Computed values

Compound; Symmetry; Case; Method; Remark; Result
Cs3BAs2; C2/c; -; r²SCAN; -; "modulus of rigidity 6 GPa; elastic modulus (E) 17 GPa"
NaTiCl4; P21/c; -; r2SCAN+U; the magnetic order is undecided; magnetization M 0.2 μ_B/atom
ScIrSn4; I4/mcm; -; r2SCAN, for the best-conducting or the mean polarisation; -; energy of the lowest-lying plasmon mode for the most conducting or the mean polarization 15.07 eV
WTeS; C2/m; atomically thin sheet, 2-layer-thick film; PBE+D3(BJ); -; E_vac − E_CBM 3.7 eV